* Mg2BeZnSe4 in I-42m: mBEEF directional harmonic mean hole mass ⟨1/mh*⟩⁻¹ 0.529 m_0
* ordered Hf0.2Zr0.8C in I4/mmm, #139, H_i center: r2SCAN meta-GGA H binding energy (one added atom) -0.61 eV, partial atomic volume of a single added H atom 2.8 Å^3, ΔM_tot of the cell on adding one H atom 0.00 μ_B
* cubic Ba3SnO(100)/chalcopyrite CaGeN2(001) interface: r2SCAN+rVV10 with HSE06 band edges (remark: this method failed a lab check: a barrier's change between two metals on one substrate) φBn 2.71 eV, φBp 1.30 eV
* cesium bismuth manganese selenide CsBiMnSe3 in Cmcm, #63: r2SCAN meta-GGA avg. spin mag. moment per Mn (own + induced) 4.93 μ_B
* yttrium bismuth oxide Y3Bi5O12 in I-43m, #217: r2SCAN meta-GGA energy above the convex hull 0.0 meV/atom, crystal binding energy relative to isolated atoms 5.17 eV/atom, calculated density 7.53 g/cm^3, formation energy with SOC -2.182 eV/atom
* lanthanum rhodium sulfide La5RhS4 in I4/mmm, #139: r2SCAN+rVV10 centre of gravity of the occupied S 3p states with respect to the Fermi energy -4.57 eV
* LuSbI6 in C2: r2SCAN+rVV10 in-plane electron effective mass 2.1 m_0, n-type DOS effective mass 3.0 m_0, Nc at 300 K 1.3e+20 cm^-3, energy separation between the two lowest conduction bands 0.15 eV, effective mass of holes 1.2 m_0, in-plane hole effective mass m*h,∥ 1.1 m_0
* lanthanum bismuth sulfide La3BiS2 in P-3m1, #164: r2SCAN+rVV10 R at λ = 450 nm 31 %, R at λ = 550 nm 26 %, R at λ = 633 nm 24 %, R at λ = 650 nm 25 %
* HfMn6Al6 intermetallic in Imm2, #44: r2SCAN meta-GGA mean atoms-in-molecules (AIM) charge on Hf 1.41 e, mean atoms-in-molecules (AIM) charge on Mn -0.71 e, mean atoms-in-molecules (AIM) charge on Al 0.47 e
* CsRb2CeCl8 in P2/m: r2SCAN+rVV10 cell volume per atom 31.0 A^3/atom
* amorphous Ti12.1Zr10.8Ta8.9O68.2: r2SCAN+rVV10 (remark: a learned potential made the glass) specific heat capacity in the harmonic approximation at 100 K 0.167 J/g·K, specific heat capacity in the harmonic approximation at 150 K 0.260 J/g·K, specific heat capacity in the harmonic approximation at 200 K 0.334 J/g·K, specific heat capacity in the harmonic approximation at 250 K 0.389 J/g·K, specific heat capacity in the harmonic approximation at 300 K 0.430 J/g·K, specific heat capacity in the harmonic approximation at 400 K 0.483 J/g·K
* X1-La2SiO5(100)/rhombohedral Sr2NBr(0001) junction: r2SCAN+rVV10 with HSE06 band edges valence-band edge of La2SiO5 above that of Sr2NBr -0.33 eV, conduction-band edge of La2SiO5 above that of Sr2NBr 3.04 eV
* potassium zinc phosphide KZnP in P6_3/mmc, #194: r2SCAN meta-GGA absolute value of eQV_zz/h at the zinc nucleus 42.4 MHz, highest Zn NQR frequency 12.7 MHz, EFG tensor eigenvalue Vzz for P -1.67 ×10²¹ V/m², EFG asymmetry parameter η at the P site 0.00
* Pb4H6Cl10Si4 in P-1, #2: HSEsol theoretical bandgap energy 3.12 eV
* cubic CoSi2(111)/monoclinic Nb2O5(100) interface: r2SCAN+rVV10 smallest cross-interface atomic separation 1.72 Å, interface dipole 0.232 eV
* Ba3FeO5 in Fmmm: r2SCAN+U magnetic moment at the Fe site 3.16 μ_B
* bismuth indium sulfide BiIn3S4 in Cc, #9: r2SCAN meta-GGA r2SCAN Eg w/o SOC 0.91 eV
* C14H14N2O5 in P-1, #2: r2SCAN with spin–orbit coupling valence-band spin splitting Δv 0.00 meV, k-linear spin-splitting coefficient of the valence band 0.00 eV Å, conduction-band spin splitting 0.00 meV, coefficient α of the linear-in-k spin splitting in the conduction band 0.00 eV Å
* NaGa3N3H(10-11) surface in R3m, #160: r2SCAN meta-GGA surface energy 1.56 J m-2
* FeGa2Al6 intermetallic in P-62m, #189: r2SCAN meta-GGA G-modulus 47.1 GPa, Young's modulus E 120 GPa, Poisson's ratio 0.28, calculated density 4.27 g/cm^3, bulk modulus −V(∂P/∂V) 86.3 GPa, Ranganathan–Ostoja-Starzewski anisotropy index 0.29
* indium tungsten nitride In2WN2 in P6_3/mmc, #194: r2SCAN+rVV10 net magnetic moment μ 0.00 Bohr magnetons per atom
* P63/mmc V2AlC(0001) on P-3m1 Sb2Te(0001): r2SCAN+rVV10 W_sep 2.01 J m-2, smallest cross-interface atomic separation 2.54 Å, work function of V2AlC minus that of Sb2Te 0.57 eV
* copper chromium vanadium selenide CuCr4VSe8 in F-43m, #216: r2SCAN meta-GGA energy above the convex hull 19 meV/atom, crystal binding energy relative to isolated atoms 3.85 eV/atom, calculated density 5.46 g/cm^3
* orthorhombic indium(III) tungstate(100) surface, terminated by O over O and WO, from the bulk band edges: HSE06 hybrid DFT surface ionization potential (IP) 9.60 eV
* thallium barium selenide Tl2BaSe2 in R-3m, #166: r2SCAN with spin–orbit coupling valence-band spin splitting Δv 0.00 meV, k-linear spin-splitting coefficient of the valence band 0.00 eV Å, conduction-band spin splitting 0.00 meV, coefficient α of the linear-in-k spin splitting in the conduction band 0.00 eV Å
* AgVO3·H2O in Pnma, O vacancy, site 4c at 0.45 0.25 0.84: r2SCAN+rVV10 with HSE06 band edges (−/2−) defect level above the top of the valence band 3.06 eV, (−/2−) defect level below the bottom of the conduction band 0.27 eV
* Na8GeAs4 in Fd-3m, V on Ge's site: HSE06 hybrid DFT (+/0) defect level above the top of the valence band 0.68 eV, (+/0) defect level below the bottom of the conduction band 0.02 eV
* SrTaTeO6 in P-31c: r2SCAN meta-GGA ε2 at 0.5 eV excluding the intraband (Drude) term 0.00, ε2 at 0.75 eV excluding the intraband (Drude) term 0.00, ε2 at 1 eV excluding the intraband (Drude) term 0.00, ε2 at 1.25 eV excluding the intraband (Drude) term 0.00, ε2 at 1.5 eV excluding the intraband (Drude) term 0.00, ε2 at 2 eV excluding the intraband (Drude) term 0.00
* SrBiSe3 in P212121: r2SCAN+rVV10 conduction-band effective mass 0.39 m_0
* YNiGe2 in Cmcm: r2SCAN meta-GGA line resistivity at 8 nm linewidth and 300 K (square cross-section, r2SCAN with any spin-orbit coupling correction) 36.8 μΩ cm, Drude relaxation time at 300 K (r2SCAN, with any spin-orbit correction) 8.8 fs, r2SCAN Ziman electron-phonon resistivity at 77 K, SOC-corrected where applicable 4.44 μΩ cm, plasma frequency (r2SCAN, with any SOC correction) 4.62 eV, phonon-limited TCR at 300 K (r2SCAN, including any SOC correction) 0.357 % per K, resistivity along the most resistive direction divided by that along the least resistive (r²SCAN, any spin-orbit correction included) 1.94
* cubic SrS(100)/cubic GaSb(100) interface: r2SCAN+rVV10 W_sep 0.646 J m-2, smallest cross-interface atomic separation 2.46 Å, interface dipole -1.72 eV
* La3AuAl3 intermetallic in C2/m, #12: r2SCAN meta-GGA ε2 at 3 eV excluding the intraband (Drude) term 8.1, ε2 at 5 eV excluding the intraband (Drude) term 7.6